Er3Sb2Te in No. 164, on the lattice of Y3Sb2Te | PET-OMat-S (machine-learned potential) | wavenumber of the lowest-lying optical phonon at the Brillouin zone centre (negative if imaginary) 57.90 cm-1
GaBiCl6 in P312 | vdW-DF | wavenumber of the lowest-lying optical phonon at the Brillouin zone centre (negative if imaginary) 32.29 cm-1
FeCu in No. 65 | MACE-MPA-0 (machine-learned potential) | wavenumber of the lowest-lying optical phonon at the Brillouin zone centre (negative if imaginary) 138.7 cm-1
ordered Ga0.5Al0.5P in No. 166, +1% biaxial strain in the (0001) plane | SOGGA | wavenumber of the lowest-lying optical phonon at the Brillouin zone centre (negative if imaginary) 54.58 cm-1
NiNb in No. 123 | r2SCAN meta-GGA | wavenumber of the lowest-lying optical phonon at the Brillouin zone centre (negative if imaginary) 183.9 cm-1
vulcanite copper monotelluride | optB88-vdW | wavenumber of the lowest-lying optical phonon at the Brillouin zone centre (negative if imaginary) 66.19 cm-1
AlPtTi in No. 194, +1.2% uniaxial strain along [11-20] | PET-MAD-S 1.6 (machine-learned potential) | wavenumber of the lowest-lying optical phonon at the Brillouin zone centre (negative if imaginary) 77.95 cm-1
VInMgCl6 in No. 149 | PET-OMat-S (machine-learned potential) | wavenumber of the lowest-lying optical phonon at the Brillouin zone centre (negative if imaginary) 40.55 cm-1
rock-salt indium monotelluride, +1.2% biaxial strain in the (111) plane | r2SCAN meta-GGA | wavenumber of the lowest-lying optical phonon at the Brillouin zone centre (negative if imaginary) 76.95 cm-1
Ti2CSi MAX phase, +1.5% biaxial strain in the (0001) plane, other dimensions held | HISS | wavenumber of the lowest-lying optical phonon at the Brillouin zone centre (negative if imaginary) 122.4 cm-1
RbSnS2F in P21/m | PET-MAD-S 1.6 (machine-learned potential) | wavenumber of the lowest-lying optical phonon at the Brillouin zone centre (negative if imaginary) 28.72 cm-1
GaAlBP3 in Imm2 | PET-MAD-S 1.6 (machine-learned potential) | wavenumber of the lowest-lying optical phonon at the Brillouin zone centre (negative if imaginary) 121.8 cm-1 | isotropic average of the lattice thermal conductivity tensor at 300 K 43.92 W/(m·K) | isotropic average of the lattice thermal conductivity tensor at 300 K in the absence of isotopic disorder 45.75 W/(m·K)
Cu4S3O in I-42m, at 7.5 GPa | r2SCAN meta-GGA | wavenumber of the lowest-lying optical phonon at the Brillouin zone centre (negative if imaginary) 87.91 cm-1
B2NP in R3m | GFN1-xTB (tight binding) | wavenumber of the lowest-lying optical phonon at the Brillouin zone centre (negative if imaginary) 281.2 cm-1
InCuPdHf in No. 216 | SevenNet-0 (machine-learned potential) | wavenumber of the lowest-lying optical phonon at the Brillouin zone centre (negative if imaginary) 81.94 cm-1
Ga4AlBN6 in R3, at 8 GPa | r2SCAN meta-GGA | wavenumber of the lowest-lying optical phonon at the Brillouin zone centre (negative if imaginary) 166.9 cm-1